{"formula": "β-Ga2O3", "sg": "C2/m", "case": "Ca on Ga's site next to Zn on Ga's site", "xc": "HSE06 hybrid DFT", "remark": "shallow levels aren't counted", "lowest stable charge [e]": -2}
{"formula": "InGaZnO4 (IGZO)", "sg": "P2/m, #10", "case": "W–Sn complex (WIn–SnIn), compositionally ordered alloy", "xc": "HSE06 hybrid DFT", "remark": "shallow levels aren't counted", "lowest stable charge [e]": 2}
{"formula": "monoclinic HfO2", "sg": "P21/c", "case": "F on O's site next to S on O's site", "xc": "HSE06 hybrid DFT", "remark": "a level of F_O–S_O may be missing; shallow levels aren't counted", "lowest stable charge [e]": -1}
{"formula": "rutile tin dioxide", "sg": "P42/mnm, #136", "case": "oxygen divacancy (VO–VO)", "xc": "HSE06 hybrid DFT", "remark": "shallow levels aren't counted", "lowest stable charge [e]": 2}
{"formula": "cubic zinc sulfide", "case": "vacancy–Cl complex (VS–ClS)", "xc": "HSE06 hybrid DFT", "remark": "the host may rearrange around Cl_S–v_S(-1); shallow levels aren't counted", "lowest stable charge [e]": -1}
{"formula": "bixbyite indium oxide", "case": "Zn–Mg complex (ZnIn–MgIn)", "xc": "HSE06 hybrid DFT", "remark": "shallow levels aren't counted", "lowest stable charge [e]": -2}